crystal  symmetry  system  theory  result
MoRe2N  P-6m2  -  r2SCAN meta-GGA  shear modulus G 187 GPa; Young's modulus E 481 GPa
MgPd3O6  Cmmm  at 600 K  r2SCAN meta-GGA  frequency ω at which the normalized cumulative κ_L reaches 50% 80 cm-1; frequency ω at which the normalized cumulative κ_L reaches 90% 286 cm-1